{"compound": "Mo4N8Zn2Zr", "space_group": "P2/m", "system": "temperature: 300", "method": "Boltzmann equation in PET-MAD, on a structure that the potential relaxed and DFT didn't", "remark": "without scattering by electrons; metallic, and in good metals electrons carry most of the heat; the lattice part leaves out scattering by electrons, so may be too high", "lattice thermal conductivity along b at 300 K by the Boltzmann equation in a learned potential [W/(m K)]": 24.99, "lattice thermal conductivity along c at 300 K by the Boltzmann equation in a learned potential [W/(m K)]": 4.91}
{"compound": "potassium dithioferrate (KFeS2)", "space_group": "C2/c", "system": "temperature: 300", "method": "Boltzmann equation in PET-OMat, on a structure that the potential relaxed and DFT didn't", "remark": "without scattering by spins", "lattice thermal conductivity along b at 300 K by the Boltzmann equation in a learned potential [W/(m K)]": 0.49, "lattice thermal conductivity along c at 300 K by the Boltzmann equation in a learned potential [W/(m K)]": 2.64}
{"compound": "zinc-blende indium antimonide", "space_group": "F-43m", "system": "temperature: 300", "method": "Boltzmann equation in PET-MAD, on a structure that the potential relaxed and DFT didn't", "remark": "without scattering by electrons", "lattice thermal conductivity along b at 300 K by the Boltzmann equation in a learned potential [W/(m K)]": 16.33, "lattice thermal conductivity along c at 300 K by the Boltzmann equation in a learned potential [W/(m K)]": 16.33, "measured": "thermal conductivity 18 W/(m K) (zincblende, 298 K)"}